HSE gives Ca2SiS4 (space group Pnma) a total spin moment per formula unit of 0.00 μB. r²SCAN+rVV10 predicts that MoVTi2Te5 (space group P21/m, No. 11) has a magnetic moment of 0.00 μB/formula unit. GGA-PBEsol gives PdCo3 (space group Imm2, No. 44) (remark: another spin order may be lower) a net moment of 5.46 μB/formula unit. r²SCAN predicts that Zr2Ti3Ge4 (space group P21/c) has a magnetic moment of 0.00 μB per formula unit. r²SCAN+rVV10 predicts that BaRhB (space group P4/nmm) has a total spin moment of 0.00 μB per formula unit. r²SCAN gives Co3Ga (space group I4/mmm) a net magnetic moment of 4.94 μB/formula unit. OFR2 predicts that Pt2NiI9 (space group P321, No. 150) (remark: another spin order may be lower) has a total spin moment of 1.05 μB per formula unit. r²SCAN+rVV10 gives AlNiSc2O6 (space group R3, No. 146) (remark: another spin order may be lower) a total spin moment of 1.0 μB/formula unit. GGA-PBE predicts that B20 MnSi (space group P213, No. 198) has a net magnetic moment per formula unit of 0.92 μB. PBEsol+SOC predicts that YPtMn (space group Pmma) (remark: not the ground state) has a total magnetic moment of 1.60 μB/formula unit. r²SCAN+rVV10 gives Sc2CaTe4 (space group P2/m, No. 10) a magnetic moment of 0.00 μB per formula unit. r²SCAN gives Al4ZnCo2Mo (space group I4/mmm, No. 139) a total spin moment of 0.00 μB/formula unit. r²SCAN gives VSnMnSe3 (space group Cmcm, No. 63) a total spin moment of 0.00 μB/formula unit. r²SCAN gives NpYSr2O6 (space group P21/c, No. 14) a total magnetic moment per formula unit of 0.00 μB. r²SCAN predicts that Na2RuSbO6 (space group R-3) has a net moment per formula unit of 0.00 μB. r²SCAN gives CrVZr4N6 (space group C2/m, No. 12) (remark: another spin order may be lower) a total magnetic moment of 2.35 μB per formula unit.